Computed values

Formula  Functional  Remark  Computed E_g (insulator) [eV]
amorphous SiN0.8O0.8/Si3Ge interface  dielectric-dependent PBE0  a learned potential made the glass; this method failed its lab check  6.428
amorphous Hf0.9Zn0.1O1.63N0.18 on GaN  dielectric-dependent PBE0  a learned potential made the glass  5.116
amorphous Zr0.6Si0.4O1.22N0.52/GaN interface  dielectric-dependent PBE0  a learned potential made the glass  4.945
amorphous Ge0.9Mg0.1O1.9/Ga2AsP interface  dielectric-dependent PBE0  a learned potential made the glass; this method failed its lab check  6.280
amorphous MgTiO3/Si interface  dielectric-dependent PBE0  a learned potential made the glass; this method failed its lab check  5.236